{"compound": "Cs2ZnF4", "space_group": "I4/mmm, No. 139", "method": "r2SCAN+rVV10", "net moment [μB/atom]": 0.00}
{"compound": "CoMoCl5", "space_group": "P-1, No. 2", "method": "r2SCAN+rVV10", "net moment [μB/atom]": 0.86}
{"compound": "LiLu2Pt", "space_group": "Fm-3m", "method": "DFT-r2SCAN", "net moment [μB/atom]": 0.00}
{"compound": "HgPdCl6", "space_group": "R-3", "method": "r2SCAN+rVV10", "net moment [μB/atom]": 0.00}